| crystal | space group | functional | result |
|---|---|---|---|
| Mn2OSrTe2 | Pmmn | r²SCAN+rVV10 | magnetic moment per formula unit 0.00 μB |
| K2MnO6Se2 | R-3m | DFT-r2SCAN | total spin moment 0.00 μB/formula unit |